Calculated properties

[r²SCAN] RbPt2F11 (rubidium platinum fluoride) (Ibam, No. 72): ⟨q_Bader⟩(Rb) = 0.96 e, ⟨q_Bader⟩(Pt) = 2.33 e, ⟨q_Bader⟩(F) = -0.51 e